| crystal | space group | theory | remark | result |
|---|---|---|---|---|
| Fe3Co4Pt3 | P3m1 | HSEsol | another spin order may be lower | magnetic moment 18.09 μB per formula unit |
| KTP-type RbGeO(PO4) | - | r²SCAN | - | total magnetic moment 0.00 μB/formula unit |
| Ca8 Cr1 Mo15 O32 | C2/m, no. 12 | r2SCAN+U | - | total magnetic moment per formula unit 0.00 μB |
| Bi2 C2 K2 Na2 O13 Si2 | C2, no. 5 | r2SCAN+rVV10 | - | net magnetic moment 0.00 μB per formula unit |
| MgZn(CN2)2 | C2/m | HSE | - | magnetic moment 0.00 μB per formula unit |
| Bi1 Mg2 Na3 O6 | C2/m, no. 12 | r²SCAN | - | net magnetic moment per formula unit 0.00 μB |
| LiSnSb | F-43m | GGA-PBE | - | total magnetic moment per formula unit 0.00 μB |
| TiHg | P4/nmm | WC | - | total magnetic moment 0.29 μB/formula unit |
| Ag1 F8 Sn1 | Cc, no. 9 | r²SCAN | - | magnetic moment 0.00 μB/formula unit |
| B2 Ni1 O6 Si1 | R-3, no. 148 | GAM | - | magnetic moment 2.0 μB/formula unit |
| Sb3O4Cl | P2/c | GGA-PBE | - | net moment 0.00 μB/formula unit |
| Ga2 Mg17 Se24 Zn5 | Pm, no. 6 | r²SCAN | - | total magnetic moment 0.00 μB/formula unit |
| F8 Fe2 Mg1 | I422, no. 97 | PBE+U | - | magnetic moment 0.00 μB/formula unit |
| LaBeGe | P63/mmc | r²SCAN | - | magnetic moment 0.57 μB/formula unit |
| Co1 Ni1 Pd2 | P-1, no. 2 | r²SCAN | - | net moment per formula unit 3.49 μB |
| Ba3 In2 O9 W1 | P-3m1, no. 164 | HSE | - | total spin moment 0.00 μB/formula unit |
| SrSe3 | P42/ncm | r2SCAN+rVV10 | - | total magnetic moment 0.00 μB per formula unit |
| F6 Fe1 In1 | R-3, no. 148 | TASK | not the ground state | magnetic moment 5.00 μB per formula unit |
| Al3 Co4 Ge1 | Pmmm, no. 47 | PBEsol+SOC | other calculations of this phase find no net moment | magnetic moment 1.41 μB/formula unit |
| Al1 Pd2 | Fm-3m, no. 225 | GGA-PBEsol | - | total spin moment per formula unit 0.00 μB |
| Al2 As1 Sb1 | I-42d, no. 122 | HSE06+D3 | - | total magnetic moment per formula unit 0.00 μB |
| Cu4 Na1 S3 | R-3m, no. 166 | r²SCAN | - | net magnetic moment 0.00 μB/formula unit |
| Ca1 Na2 O6 V2 | I4/mmm, no. 139 | r2SCAN+U | - | total magnetic moment per formula unit 0.00 μB |
| Cu1 Ga4 Mn1 Sc2 | Amm2, no. 38 | GGA-PBEsol | other calculations of this phase find no net moment | net moment 2.37 μB per formula unit |
| P2 S6 Ti1 | Fdd2, no. 43 | r²SCAN | - | net moment per formula unit 0.00 μB |
| Ga1 Mn2 Pt1 | Pmmm, no. 47 | LDA | - | total magnetic moment 0.00 μB/formula unit |
| C2 S3 U10 | P-3m1, no. 164 | r²SCAN | the magnetic order is undecided | net moment per formula unit 1.09 μB |
| As1 Pd1 | Pm-3m, no. 221 | r²SCAN | - | net moment 0.00 μB/formula unit |
| Cr1 Ni2 Zn1 | P4/mmm, no. 123 | r²SCAN | - | magnetic moment 0.00 μB per formula unit |
| Co1 F5 Li3 | P21, no. 4 | HSE | - | net moment 0.00 μB/formula unit |
| Cl2 K4 S3 | Pmn21, no. 31 | r2SCAN+rVV10 | - | total spin moment 0.00 μB/formula unit |
| Hg2 Se4 Sn1 | I-4, no. 82 | r2SCAN+rVV10 | - | total spin moment per formula unit 0.00 μB |